Simulation summary

crystal; symmetry; case; functional; thermopower S with 1e+18 carriers/cm³ at 300 K [μV/K]; thermopower S with 1e+19 carriers/cm³ at 300 K [μV/K]; thermopower S with 1e+20 carriers/cm³ at 300 K [μV/K]; thermopower S with 1e+21 carriers/cm³ at 300 K [μV/K]
orthorhombic LiTbO2; Pnma, orthorhombic; hole carriers; HSE06; 802; 603; 405; 210